Q: What does r2SCAN meta-GGA give for hexagonal LaAlGe [P6$_{3}$/mmc, no. 194]?
A: The reflectance (450 nm) is 42 %, the reflectance (550 nm) is 45 %, the reflectance (633 nm) is 50 % and the reflectance (650 nm) is 53 %.

Q: What does r2SCAN meta-GGA give for hexagonal Sr$_{3}$WN$_{3}$ [P6$_{3}$/m, no. 176]?
A: The reflectance (450 nm) is 26 %, the reflectance (550 nm) is 24 %, the reflectance (633 nm) is 22 % and the reflectance (650 nm) is 20 %.

Q: What does r2SCAN meta-GGA give for orthorhombic Rh$_{4}$CuAl$_{3}$ [Pmmm, no. 47]?
A: The reflectance (450 nm) is 50 %, the reflectance (550 nm) is 55 %, the reflectance (633 nm) is 55 % and the reflectance (650 nm) is 55 %.

Task: estimate the r2SCAN meta-GGA result for rhombohedral Mg$_{4}$Zn$_{3}$Ga [R$\bar{3}$m, no. 166].
Answer: reflectance (450 nm) 73 %, reflectance (550 nm) 75 %, reflectance (633 nm) 90 % and reflectance (650 nm) 90 %

Q: What does r2SCAN meta-GGA give for tetragonal ScRh$_{4}$Zn$_{8}$ [I4/mmm, no. 139]?
A: The reflectance (450 nm) is 47 %, the reflectance (550 nm) is 44 %, the reflectance (633 nm) is 48 % and the reflectance (650 nm) is 51 %.

Task: estimate the r2SCAN meta-GGA result for cubic WFeCo$_{2}$ [Fm$\bar{3}$m, no. 225].
Answer: reflectance (450 nm) 54 %, reflectance (550 nm) 54 %, reflectance (633 nm) 54 % and reflectance (650 nm) 53 %

Q: What does r2SCAN meta-GGA give for Sm2ReC2 [Pnma]?
A: The reflectance (450 nm) is 40 %, the reflectance (550 nm) is 43 %, the reflectance (633 nm) is 43 % and the reflectance (650 nm) is 43 %.

Task: estimate the r2SCAN meta-GGA result for orthorhombic YRu$_{2}$Ga$_{3}$ [Cmcm, no. 63].
Answer: reflectance (450 nm) 42 %, reflectance (550 nm) 51 %, reflectance (633 nm) 57 % and reflectance (650 nm) 58 %

Task: estimate the r2SCAN meta-GGA result for rhombohedral SrScPt$_{2}$ [R$\bar{3}$m, no. 166].
Answer: reflectance (450 nm) 50 %, reflectance (550 nm) 53 %, reflectance (633 nm) 49 % and reflectance (650 nm) 49 %

Q: What does r2SCAN meta-GGA give for Y4Pt3Au [Pmm2]?
A: The reflectance (450 nm) is 44 %, the reflectance (550 nm) is 41 %, the reflectance (633 nm) is 45 % and the reflectance (650 nm) is 48 %.

Q: What does r2SCAN meta-GGA give for MgZr2Ag [P4mm]?
A: The reflectance (450 nm) is 57 %, the reflectance (550 nm) is 61 %, the reflectance (633 nm) is 64 % and the reflectance (650 nm) is 64 %.

Task: estimate the r2SCAN meta-GGA result for rhombohedral Zr$_{4}$Co$_{3}$Rh [R$\bar{3}$m, no. 166].
Answer: reflectance (450 nm) 46 %, reflectance (550 nm) 45 %, reflectance (633 nm) 49 % and reflectance (650 nm) 49 %